First-principles data

| crystal | space group | method | BSE-calculated electron–hole binding energy of the lowest-lying spin-singlet exciton [eV] | energy of the first bright exciton relative to the lowest singlet exciton [meV] | energy difference ΔE between the first non-dark singlet state and the lowest singlet state [meV] | exciton singlet–triplet splitting [meV] |
|---|---|---|---|---|---|---|
| ordered K0.5Na2.5H2F | P-3m1 | the Bethe-Salpeter equation (on r2SCAN's bands) | 1.245 | 70 | 70 | 503.7 |